Simulation summary

Ba5MgGa2 (I4/mcm) by r2SCAN → magnetic moment per formula unit 0.84 μB